DFT results

Li2ZnH4 (space group Pnma) | r2SCAN shifted to the HSE06 gap | refractive index extrapolated to infinite wavelength: 1.88 | optical dielectric constant: 3.55 | 589 nm refractive index: 1.94 | birefringence Δn at long wavelengths: 0.031 | Δn at 589 nm: 0.033 | Abbe coefficient: 23
C24H26N4O6S2 (space group P-1) | r2SCAN+rVV10 | electron band mass: 19.00 m₀
CoPd₅ intermetallic (space group P6̄2m), +1.5% (101̄0) biaxial strain | MS-B86bl | near-Fermi-level density of states (DOS, window half-width ≈ 0.2 eV): 1.314 states/eV per atom | spin polarization near EF: -74.12 % | maximum site-projected spin moment: 2.333 μB
La2CoZnSb (space group P4/mmm) | r2SCAN+rVV10 | total DOS at the Fermi energy calculated with SOC: 0.32 per eV per atom
calcium lanthanum manganese oxide CaLa₂MnO₆ (space group R3̄) | r2SCAN+U | electron band mass: 2.70 m₀
β-Si₃N₄, complex of a C substitutional on Si and a Si vacancy | HSE06 hybrid DFT (remark: C_Si–v_Si can rearrange into a lower defect; another spin is within 0.1 eV) | total magnetization for charge state q = 0: 2 μB
monoclinic MgB₁₂C₂ | HSE06 hybrid DFT | theoretical bandgap energy: 3.28 eV
C₄₅H₂₇EuO₆ (space group P1) | r2SCAN+rVV10 | cell volume per atom: 10.2 Å³/atom
ZrNi₃/α-Ga₂O₃ (0001) contact | r2SCAN with HSE06 band edges (remark: this method failed its lab check) | electron barrier height: 0.06 eV | hole barrier height: 4.56 eV
ordered Mg₀.₅Zn₀.₅S (space group P3m1), superlattice, 2/2 stacking | HSE06 hybrid DFT | electron band mass: 0.23 m₀
Gd₃BO₃S₃(011) surface (space group P1̄), terminated by S over O, from the bulk band edges | HSE06 hybrid DFT | surface electron affinity (EA): 3.68 eV
Sr2CaIn2As4 (space group C2/m) | HSE06+SOC | Seebeck coefficient α (undoped, direction of maximum σ, T = 600 K): -679 μV K⁻¹ | Seebeck coefficient α (undoped, direction of maximum σ, T = 900 K): -501 μV K⁻¹ | thermopower S at 600 K (undoped, direction of second-highest electrical conductivity): 203 μV K⁻¹ | thermopower S at 900 K (undoped, direction of second-highest electrical conductivity): 218 μV K⁻¹ | intrinsic S at T = 600 K along the principal axis with the smallest σ: 308 μV K⁻¹ | intrinsic S at T = 900 K along the principal axis with the smallest σ: 186 μV K⁻¹
CdHgOSe (space group Pca2₁) | r2SCAN meta-GGA | minimum Cd–O interatomic distance: 2.19 Å | minimum Hg–O interatomic distance: 2.26 Å | minimum Hg–Se interatomic distance: 2.57 Å
strontium silver antimonide Sr₂AgSb (space group R3̄m) | TM | heat of formation: -0.66 eV atom⁻¹
GaInRbCsO₄ (space group I4̄) | r2SCAN meta-GGA | electron band mass: 0.37 m₀
C9H5N3 (space group P21/c) | r2SCAN+rVV10 | heat of formation: 0.13 eV atom⁻¹
InTl₄SbCl₁₂ (space group P4/mmm) | r2SCAN+rVV10 | average net Bader charge per Tl atom: 0.79 e | average net Bader charge per In atom: 1.73 e | average net Bader charge per Sb atom: 2.34 e | average net Bader charge per Cl atom: -0.60 e
chalcopyrite-type ZnGeP₂ | HSE06 hybrid DFT | theoretical bandgap energy: 1.89 eV [lab value: band gap = 2.2 eV (chalcopyrite, 0 K, direct)]
MgNiO₂H₂Cl₂ (space group P3m1) | r2SCAN+U+rVV10 | average Bader volume per Mg atom: 5.0 Å^3 | average Bader volume per Ni atom: 9.8 Å^3 | average Bader volume per O atom: 15.6 Å^3 | average Bader volume per H atom: 2.2 Å^3 | average Bader volume per Cl atom: 24.1 Å^3
Co₄Pt₅Zn intermetallic (space group P4/mmm) | HSE06 hybrid DFT (remark: doubtful: the cell isn't fully relaxed) | heat of formation: -0.49 eV atom⁻¹
Mn₃Ni intermetallic (space group Pm3̄m) | HSE06 hybrid DFT (remark: doubtful) | average Fermi velocity: 4.010 10⁵ m/s
niobium silicide NbSi (space group P2₁3) | r2SCAN meta-GGA | cell volume per atom: 16.0 Å³/atom
CaTa₂O₁₁P₂ (space group C2/c), p-type conduction | r2SCAN+SOC | thermoelectric power (TEP) at 900 K with doping of 1e+18 per cubic centimetre: 813 μV K⁻¹ | thermoelectric power (TEP) at 900 K with doping of 1e+19 per cubic centimetre: 615 μV K⁻¹ | thermoelectric power (TEP) at 900 K with doping of 1e+20 per cubic centimetre: 417 μV K⁻¹ | thermoelectric power (TEP) at 900 K with doping of 1e+21 per cubic centimetre: 228 μV K⁻¹
CsNO₂ (space group P3₁21), Cs vacancy | HSE06 hybrid DFT (remark: further charges may be stable) | (0/−1) CTL above the VBM: 0.62 eV | (0/−1) CTL below the CBM: 3.68 eV
francium americium tungsten oxide FrAmW₂O₈ (space group P1̄) | r2SCAN+U | energy separation between the spin-up and spin-down valence band maxima: 1.71 eV | E_CBM(opposite spin) − E_CBM: 1.83 eV
Sc5MgGa4 (space group P4/mmm) | r2SCAN meta-GGA | n(Sc 3d) per atom summed over filled states: 2.0 | normalized first moment of the occupied Sc 3d projected density of states about EF: -1.71 eV | n(Ga 4s) per atom summed over filled states: 1.2 | normalized first moment of the occupied Ga 4s projected density of states about EF: -6.72 eV | n(Ga 4p) per atom summed over filled states: 2.4 | normalized first moment of the occupied Ga 4p projected density of states about EF: -2.62 eV
hafnium titanium zinc carbide HfTiZnC (space group R3m) | r2SCAN meta-GGA | n(C 2p) per atom summed over filled states: 3.4 | normalized first moment of the occupied C 2p projected density of states about EF: -3.50 eV
francium thorium fluoride Fr₂ThF₆ (space group P6̄2m) | HSE06 hybrid DFT | theoretical bandgap energy: 8.10 eV
barium scandium neptunium oxide Ba₃Sc₂NpO₉ (space group P3̄m1) | r2SCAN+U | net spin moment: 0.07 Bohr magnetons per atom
indium gallium aluminum phosphide InGaAl₂P₄ (space group I4̄2m), (100) slab, d_slab = 5.6 Å | HSE06 hybrid DFT | surface electron affinity (EA): 3.92 eV
C8H7I2NS2 (space group Pna21) | r2SCAN+rVV10 | average net Bader charge per C atom: 0.07 e | average net Bader charge per H atom: 0.08 e | average net Bader charge per N atom: -1.31 e | average net Bader charge per S atom: 0.22 e | average net Bader charge per I atom: -0.10 e
Cs4K2SbAs (space group P-6m2) | r2SCAN+rVV10 | average net Bader charge per Cs atom: 0.62 e | average net Bader charge per K atom: 0.70 e | average net Bader charge per Sb atom: -1.93 e | average net Bader charge per As atom: -1.94 e